formula, symmetry, functional, result
Nb₅Mo₃, P4/mmm, SOGGA, unit cell volume (8 atoms) 131.6 Å³
CdMgZn₂O₄, Amm2, DFT (PBE), unit cell volume 226.0 Å³; number of atoms in the cell 16
Y₂TaNbPb₂, P-4m2, PET-MAD-S 1.6 (machine-learned potential), conventional cell volume (6 atoms) 147.5 Å³
Zn₄Si, I4/m, BLYP, conventional cell volume (Z = 2) 168.2 Å³